First-principles data

Within r2SCAN+DMFT at 600 K with a fixed double counting, paramagnetic, CoRhGe (space group Pnma, no. 62) (double counting: fixed, bands: r2scan, kelvin: 600) is found to have a DMFT spectral gap in the paramagnetic state of 0.0 eV, a largest dynamically screened local magnetic moment along a single axis in the paramagnetic phase (DMFT) of 0.42 Bohr magnetons and a largest DMFT instantaneous local moment m_inst along the spin quantisation axis of 1.44 Bohr magnetons.
Co₃Rh₈Ga₅ (space group Pm-3m, no. 221) (double counting: fixed, kelvin: 600) was studied in PBEsol+DMFT at 600 K with a fixed double counting, paramagnetic, where its DMFT spectral gap in the paramagnetic state equals 0.0 eV, its largest dynamically screened local magnetic moment along a single axis in the paramagnetic phase (DMFT) equals 2.00 Bohr magnetons and its largest DMFT instantaneous local moment m_inst along the spin quantisation axis equals 2.07 Bohr magnetons.
GaRuO4 (space group P2/c) (double counting: following, bands: pbesol, kelvin: 600) was studied in PBEsol+DMFT at 600 K, paramagnetic, where its DMFT spectral gap in the paramagnetic state equals 0.8 eV, its DMFT local moment m_loc on long timescales equals 2.35 Bohr magnetons and its DMFT local moment μ_loc (instantaneous) equals 2.663 Bohr magnetons.
Within PBEsol+DMFT at 600 K with a fixed double counting, paramagnetic, Ti₄Mn₆GeSi (space group P-3m1, no. 164) (double counting: fixed, bands: pbesol, kelvin: 600) is found to have a DMFT spectral gap in the paramagnetic state of 0.0 eV, an effective mass enhancement from dynamical mean-field theory of 2.00, a Sommerfeld coefficient γ per formula unit from DMFT of 63.4 mJ/(mol K²), a largest dynamically screened local magnetic moment along a single axis in the paramagnetic phase (DMFT) of 0.94 Bohr magnetons and a largest DMFT instantaneous local moment m_inst along the spin quantisation axis of 2.24 Bohr magnetons.
Within r2SCAN+DMFT at 600 K with a fixed double counting, paramagnetic, Mo2NiB2 (space group Immm) is found to have a DMFT spectral gap in the paramagnetic state of 0.0 eV, an effective mass enhancement from dynamical mean-field theory of 1.13, a Sommerfeld coefficient γ per formula unit from DMFT of 4.4 mJ/(mol K²), a DMFT local moment μ_loc (instantaneous) of 1.719 Bohr magnetons and a DMFT local moment m_loc on long timescales of 0.09 Bohr magnetons. When it is measured, the band gap is 0 eV (metallic, no gap).
Within r2SCAN+DMFT at 600 K with U = 6.6 eV and a fixed double counting, paramagnetic, V₂FeB₂ (space group P4/mbm, no. 127) (u: 6.6, double counting: fixed, bands: r2scan, kelvin: 600) is found to have a DMFT spectral gap in the paramagnetic state of 0.0 eV, a largest dynamically screened local magnetic moment along a single axis in the paramagnetic phase (DMFT) of 1.01 Bohr magnetons and a largest DMFT instantaneous local moment m_inst along the spin quantisation axis of 1.90 Bohr magnetons.
Within r2SCAN+DMFT at 600 K with a fixed double counting, paramagnetic, Ti₅Sn₃O (space group P6₃/mcm, no. 193) is found to have a DMFT spectral gap in the paramagnetic state of 0.0 eV, an effective mass enhancement from dynamical mean-field theory of 1.28, a Sommerfeld coefficient γ per formula unit from DMFT of 16.4 mJ/(mol K²), a DMFT local moment μ_loc (instantaneous) of 1.634 Bohr magnetons and a DMFT local moment m_loc on long timescales of 0.18 Bohr magnetons.
Within PBEsol+DMFT at 600 K with a fixed double counting, paramagnetic, Co₂TiIn (space group P6₃/mmc, no. 194) is found to have a DMFT spectral gap in the paramagnetic state of 0.0 eV, an effective mass enhancement from dynamical mean-field theory of 1.83, a Sommerfeld coefficient γ per formula unit from DMFT of 18.5 mJ/(mol K²), a largest DMFT instantaneous local moment m_inst along the spin quantisation axis of 1.61 Bohr magnetons and a largest dynamically screened local magnetic moment along a single axis in the paramagnetic phase (DMFT) of 0.45 Bohr magnetons.
Within r2SCAN+DMFT at 600 K with a fixed double counting, paramagnetic, GdScV₂Ge₂ (space group I4mm, no. 107) (double counting: fixed, bands: r2scan, kelvin: 600) is found to have a DMFT spectral gap in the paramagnetic state of 0.0 eV, an effective mass enhancement from dynamical mean-field theory of 1.40, a Sommerfeld coefficient γ per formula unit from DMFT of 20.8 mJ/(mol K²), a largest dynamically screened local magnetic moment along a single axis in the paramagnetic phase (DMFT) of 0.70 Bohr magnetons and a largest DMFT instantaneous local moment m_inst along the spin quantisation axis of 1.99 Bohr magnetons.
Within r2SCAN+DMFT at 600 K with a fixed double counting, paramagnetic, Ti₂AlSi₃ (space group Amm2, no. 38) is found to have a DMFT spectral gap in the paramagnetic state of 0.0 eV, an effective mass enhancement from dynamical mean-field theory of 1.12, a Sommerfeld coefficient γ per formula unit from DMFT of 5.1 mJ/(mol K²), a largest DMFT instantaneous local moment m_inst along the spin quantisation axis of 1.63 Bohr magnetons and a largest dynamically screened local magnetic moment along a single axis in the paramagnetic phase (DMFT) of 0.08 Bohr magnetons.
Within r2SCAN+DMFT at 600 K with a fixed double counting, paramagnetic, TaCo₃ (space group P6₃/mmc, no. 194) (double counting: fixed, bands: r2scan, kelvin: 600) is found to have a DMFT spectral gap in the paramagnetic state of 0.0 eV, an effective mass enhancement from dynamical mean-field theory of 1.40, a Sommerfeld coefficient γ per formula unit from DMFT of 8.7 mJ/(mol K²), a DMFT local moment m_loc on long timescales of 0.20 Bohr magnetons and a largest DMFT instantaneous local moment m_inst along the spin quantisation axis of 1.41 Bohr magnetons.
BaLaNb₂O₇ (space group Imma, no. 74) (double counting: fixed, bands: r2scan, kelvin: 600) was studied in r2SCAN+DMFT at 600 K with a fixed double counting, paramagnetic, where its DMFT spectral gap in the paramagnetic state equals 0.0 eV, its largest dynamically screened local magnetic moment along a single axis in the paramagnetic phase (DMFT) equals 0.39 Bohr magnetons and its largest DMFT instantaneous local moment m_inst along the spin quantisation axis equals 1.41 Bohr magnetons.